Calculated properties

Task: estimate the r2SCAN+rVV10 result for Rb$_{2}$PtH$_{2}$ (space group No. 166).
Answer: Pt–H nearest-neighbor distance 1.66 Å and Rb–H nearest-neighbor distance 2.81 Å

Q: What does r²SCAN give for La$_{5}$Rh$_{3}$Al$_{2}$ (space group No. 199)?
A: The Rh–Al nearest-neighbor distance is 2.65 Å and the La–Rh nearest-neighbor distance is 2.82 Å.

Q: What does r2SCAN+U+rVV10 give for Cs3MnI5 (space group I4/mcm)?
A: The Mn–I nearest-neighbor distance is 2.70 Å and the Cs–I nearest-neighbor distance is 3.76 Å.

Q: What does r²SCAN give for LiAuSe (space group No. 70)?
A: The Au–Se nearest-neighbor distance is 2.43 Å and the Li–Se nearest-neighbor distance is 2.63 Å.

Q: What does r²SCAN give for Cr$_{4}$MnGa (space group No. 12)?
A: The NN Cr–Cr separation is 2.54 Å, the Cr–Mn nearest-neighbor distance is 2.57 Å and the Mn–Ga nearest-neighbor distance is 2.60 Å.

Task: estimate the r²SCAN result for Ti$_{2}$PTe (space group No. 160).
Answer: Ti–P nearest-neighbor distance 2.44 Å and Ti–Te nearest-neighbor distance 2.85 Å

Task: estimate the r2SCAN+U result for Li$_{4}$FeWTe$_{2}$O$_{12}$ (space group No. 1).
Answer: Te–O nearest-neighbor distance 1.89 Å, W–O nearest-neighbor distance 1.90 Å, Li–O nearest-neighbor distance 1.91 Å and Fe–O nearest-neighbor distance 1.95 Å

Task: estimate the r²SCAN result for wurtzite beryllia (space group No. 186).
Answer: Be–O nearest-neighbor distance 1.64 Å

Q: What does r2SCAN+rVV10 give for K$_{2}$CrSe$_{3}$ (space group No. 15)?
A: The Cr–Se nearest-neighbor distance is 2.31 Å and the K–Se nearest-neighbor distance is 3.24 Å.

Q: What does r2SCAN+rVV10 give for La$_{3}$CBr$_{5}$ (space group No. 15)?
A: The La–C nearest-neighbor distance is 2.31 Å and the La–Br nearest-neighbor distance is 2.99 Å.

Q: What does r²SCAN give for Y4Rh9Si5 (space group R-3m)?
A: The Rh–Si nearest-neighbor distance is 2.39 Å, the Y–Rh nearest-neighbor distance is 3.01 Å and the Y–Si nearest-neighbor distance is 3.18 Å.

Task: estimate the r2SCAN+U result for CuMnIrO6 (space group P-1).
Answer: Mn–O nearest-neighbor distance 1.87 Å, Ir–O nearest-neighbor distance 1.89 Å and Cu–O nearest-neighbor distance 1.98 Å